## LaSeS (space group #14)
r²SCAN results
density: 5.62 g/cm^3
E_hull (compound itself excluded from the hull): -15 meV per atom
E_coh: 5.24 eV per atom

## Cs3TlCe2Te6 (space group C2/m)
r2SCAN+rVV10 results
Ce 4f electron count per atom (filled states): 1.1
normalized first moment of the occupied Ce 4f projected density of states about the VBM: -0.71 eV
Te 5s electron count per atom (filled states): 1.7
normalized first moment of the occupied Te 5s projected density of states about the VBM: -10.00 eV
Te 5p electron count per atom (filled states): 4.6
normalized first moment of the occupied Te 5p projected density of states about the VBM: -1.41 eV